Computed values

When SrCaCoP₂O₈ (space group P1̄) is calculated with r2SCAN+U, the volume of the conventional unit cell is 327.9 Å³, the number of formula units Z is 2 and the volume per atom is 12.61 Å³.

We ran r2SCAN on Ni3Ag6InSb (space group Cm) and found that its cell volume V (Z = 2) is 355.7 Å³.

We ran PBEsol on SnZr₃O₈ (space group P4̄3m) and found that its volume of the conventional unit cell is 132.5 Å³, its number of formula units Z is 1 and its volume per atom is 11.05 Å³.

When Al₅Cu₇Mg (space group Imm2) is calculated with r2SCAN, the unit-cell volume is 353.6 Å³ and the number of atoms in the cell is 26.

We ran r2SCAN+D3(BJ) on VMo₃S₈ (space group Pmm2) and found that its volume of the unit cell (12 atoms) is 211.3 Å³.

We ran r2SCAN on NbRh2Cu (space group P4/mmm) and found that its volume of the conventional unit cell (4 atoms) is 56.12 Å³.

When Ag₃YSe₃ (space group P1̄) is calculated with r2SCAN+rVV10, the conventional cell volume (Z = 2) is 330.7 Å³ and the volume per atom is 23.62 Å³.

We ran r2SCAN on Be₂Cu₂GeO₅ (space group P2/c) and found that its cell volume V is 846.4 Å³ and its number of formula units Z is 8.

We ran OFR2 on B2 AlRh and found that its volume of the conventional unit cell is 26.22 Å³ and its number of atoms in the cell is 2.

We ran r2SCAN on RhRuSb₂ (space group Pmc2₁) and found that its cell volume (8 atoms) is 148.3 Å³.

When SnCu₂ZnTe₃Se (space group Cm) is calculated with SevenNet-0 (machine-learned potential), the cell volume V is 450.3 Å³ and the number of formula units Z is 2.

We ran MACE-MPA-0 (machine-learned potential) on Al₄NiCo₅WTi (space group Pmmm) and found that its conventional cell volume is 147.0 Å³ and its number of formula units Z is 1.

We ran PET-MAD-S 1.6 (machine-learned potential) on Ag2Se (space group P212121) and found that its unit-cell volume is 240.8 Å³ and its number of formula units Z is 4.

We ran PBEsol on lithium niobate-type ZnGeO₃ and found that its unit cell volume (hexagonal axes) is 287.8 Å³ and its number of formula units Z is 6.

When AuAg₃₂Li₇F₄₀ (space group P1) is calculated with r2SCAN, the conventional cell volume (Z = 1) is 1044 Å³ and the volume per atom is 13.05 Å³.

We ran r2SCAN+D4 on MgI2 (space group R-3m) and found that its cell volume (hexagonal axes) is 313.8 Å³, its number of atoms in the cell is 9 and its volume per atom is 34.87 Å³.

We ran PBE on Zr₅Hf₃Si₈ (space group Pm) and found that its unit cell volume (16 atoms) is 280.6 Å³.

When MoTaW₂ (space group Ama2) is calculated with PBEsol, the volume of the conventional unit cell is 261.6 Å³, the number of formula units Z is 4 and the volume per atom is 16.35 Å³.

We ran r2SCAN on BaSc2B2O7 (space group Cmcm) and found that its unit cell volume (Z = 4) is 649.1 Å³.

When TaHfB₄ (space group P6/mmm) is calculated with r2SCAN, the cell volume V is 56.78 Å³ and the number of atoms in the cell is 6.

We ran PET-OMAD-S (machine-learned potential) on Pb₂MgSSe₂ (space group P3̄m1) and found that its volume of the conventional unit cell is 148.7 Å³ and its number of atoms in the cell is 6.

When Al₇P₃As₂Sb₂ (space group R3m) is calculated with GFN1-xTB (tight binding), the unit cell volume (hexagonal axes) is 940.6 Å³, the number of formula units Z is 3 and the volume per atom is 22.39 Å³.

When fluorite CdF₂ is calculated with LDA, the unit cell volume (Z = 4) is 150.0 Å³.

We ran r2SCAN on Ga₂SbTe₄ (space group I4/m) and found that its cell volume (14 atoms) is 460.1 Å³ and its volume per atom is 32.87 Å³.

We ran PBE+D3(BJ) on W₂Ta₂Se₇Te (space group P3m1) and found that its unit cell volume is 253.4 Å³ and its number of formula units Z is 1.

When VTi₂O₄ (space group Fdd2) is calculated with HSE06, the unit cell volume is 604.8 Å³ and the number of formula units Z is 8.

When VFe₂O₃F₃ (space group Pmn2₁) is calculated with PBE+U, the conventional cell volume (18 atoms) is 212.9 Å³ and the volume per atom is 11.83 Å³.

We ran rVV10 on AgCoNb (space group P6₃/mmc) and found that its cell volume V (6 atoms) is 93.72 Å³.

When CaHfSb2 (space group R-3m) is calculated with r2SCAN+rVV10, the unit cell volume (hexagonal axes, Z = 3) is 331.1 Å³.

We ran HSEsol on Ti₆Na₂O₁₃ (space group C2/m) and found that its cell volume V is 498.5 Å³ and its number of formula units Z is 2.

When LiCa2AgF6 (space group R3) is calculated with AM05, the unit cell volume (hexagonal axes, 30 atoms) is 428.4 Å³.

When Ta₃Bi₂S₆ (space group P6₃/mcm) is calculated with optB86b-vdW, the cell volume (22 atoms) is 494.6 Å³.